Simulation summary

## LiEu2AlSi2 in Ibam
r2SCAN meta-GGA results
volume of the conventional unit cell (Z = 4): 529.4 Å³

## zirconium molybdenum germanide (Zr₂MoGe₆) in C222, orthorhombic
r2SCAN meta-GGA results
cell volume V: 305.8 Å³
number of atoms in the cell: 18

## Cs in Fm-3m
vdW-DF2 results
volume of the unit cell: 433.7 Å³
number of atoms in the cell: 4

## lanthanum palladium germanide (LaPd₂Ge₂) in I4/mmm, tetragonal
PET-OMat-S (machine-learned potential) results
volume of the unit cell: 198.6 Å³
number of formula units Z: 2

## PaPd2In in P63/mmc
r2SCAN meta-GGA results
unit cell volume (8 atoms): 162.6 Å³

## CsRbBr2F2 in Cmcm
HSE06 hybrid DFT results
volume of the unit cell: 716.1 Å³
number of formula units Z: 4
volume per atom: 29.84 Å³

## AgAsGa₂P₄Si₂ in P2₁, monoclinic
r2SCAN meta-GGA results
cell volume (20 atoms): 403.8 Å³
volume per atom: 20.19 Å³

## WMoAl₁₀ intermetallic in P312, trigonal
EAM (force field) results
unit cell volume: 203.8 Å³
number of formula units Z: 1

## Al₂Ir₂MnNiTi₂ in P4̄m2, tetragonal
PET-OMat-S (machine-learned potential) results
volume of the unit cell (8 atoms): 108.7 Å³

## Ba₄KOSb₃ in I4/mcm, tetragonal
MACE-MPA-0+D3(BJ) (machine-learned potential) results
unit cell volume (Z = 4): 1247 Å³

## CHf₂S MAX phase
DFT (PBEsol) results
unit cell volume: 116.4 Å³
number of formula units Z: 2
volume per atom: 14.55 Å³

## Sc31HfAg32 in Im-3m
r2SCAN meta-GGA results
unit cell volume (128 atoms): 2550 Å³